Computed values

- Ta3Sn [Pm-3n]: PET-MAD-S 1.6 (machine-learned potential) cell volume (8 atoms) 147.4 Å³
- NiCl₂ [Fm3̄m]: vdW-DF-cx unit cell volume 217.9 Å³, number of atoms in the cell 12, volume per atom 18.16 Å³